## (10$\bar{1}$0) Sr$_3$CrSe$_5$ surface in P6$_3$/mcm
r2SCAN meta-GGA results
surface energy: 0.49 J/m²

## Cr$_2$S$_3$ (dichromium trisulfide) in P$\bar{3}$1c, (10$\bar{1}$0) facet, terminated by Cr$_3$S$_4$ over Cr$_2$S$_4$
r2SCAN meta-GGA results
surface energy: 1.28 J/m²

## (11$\bar{2}$0) Mg$_2$YPd$_4$Al surface in R$\bar{3}$m, 9.0-Å-thick slab
HISS results
remark: doubtful: it includes the strain energy of another functional's geometry
surface energy: 1.13 J/m²

## (010) B$_5$PAs$_2$Sb$_2$ surface in Imm2, 5.2-Å-thick slab
DFT (PBEsol) results
surface energy: 1.46 J/m²

## Pt2Au in P-3m1, (0001) surface, 13.9 Å film
r2SCAN meta-GGA results
surface energy: 1.47 J/m²

## K2PdF4 in C2/m, (110) surface, 5.0 Å film
r2SCAN meta-GGA results
surface energy: 0.35 J/m²

## Ag2HgSiTeSe3 in Cm, (010) surface
r²SCAN+rVV10 results
surface energy: 0.45 J/m²

## (11$\bar{2}$0) MgSc$_4$AgZn$_2$ surface in R$\bar{3}$m, 4.8-Å-thick slab
DFT-LDA results
remark: doubtful: it includes the strain energy of another functional's geometry
surface energy: 1.54 J/m²